crystal, symmetry, theory, result
CdHg3S4, R3m, vdW-DF2, cell volume (hexagonal axes) 702.9 Å³; number of formula units Z 3; volume per atom 29.29 Å³
K, Fm-3m, PET-OMat-S (machine-learned potential), cell volume (4 atoms) 294.4 Å³
Ag, Fm-3m, PBE, cell volume (4 atoms) 72.42 Å³; volume per atom 18.11 Å³
Re4Si7, Cm, revPBE, cell volume (44 atoms) 617.3 Å³
SrAlC2, R-3m, r²SCAN, "cell volume (hexagonal axes, 24 atoms) 379.4 Å³"
InFeLa2O6, "P2_1/c, monoclinic", r2SCAN+U, cell volume (Z = 2) 264.0 Å³
RuAl, R-3m, PBEsol, "cell volume (hexagonal axes, Z = 3) 82.69 Å³"
IrAu3Zn5, I4mm, r²SCAN, cell volume (18 atoms) 268.7 Å³; volume per atom 14.93 Å³
Ta3La8PbO21, "C2/m, monoclinic", r2SCANh, cell volume 1971 Å³; number of atoms in the cell 132; volume per atom 14.93 Å³
NiCo4Si10, "R-3m, rhombohedral", LDA, cell volume (hexagonal axes) 552.6 Å³; number of atoms in the cell 45
NaZr4Te2Se6, C2/m, r²SCAN, cell volume (26 atoms) 758.2 Å³; volume per atom 29.16 Å³
In3Fe2Mn, "Cmmm, orthorhombic", r²SCAN, cell volume (12 atoms) 205.2 Å³
Li3AsO4, Pmn21, PBE, cell volume 173.5 Å³; number of formula units Z 2; volume per atom 10.84 Å³
NiSc2Zn, "P4/mmm, tetragonal", r²SCAN, cell volume (4 atoms) 68.41 Å³; volume per atom 17.10 Å³
Sn7As6Te, "R-3, rhombohedral", r²SCAN, "cell volume (hexagonal axes, Z = 3) 1042 Å³"
LaRu2Si2, I4/mmm, r²SCAN, cell volume 178.8 Å³; number of atoms in the cell 10; volume per atom 17.88 Å³